Sr2Ga2Se5 (space group Ima2), at the lattice parameters of Sr2In2Se5; GW (G₀W₀@r2SCAN); theoretical band gap 0.77 eV
Li4BiMn3O8 (space group R-3m); PBE+U; theoretical gap between filled and empty bands at the mesh's k-points, which can be wider than the band gap (0 if under 0.1 eV) 0.00 eV
CuBSeS (space group I212121); r2SCAN meta-GGA; electronic permittivity by r2SCAN 8.35
AcNi2Ge (space group R-3m); r2SCAN meta-GGA; energy of formation -0.52 eV/atom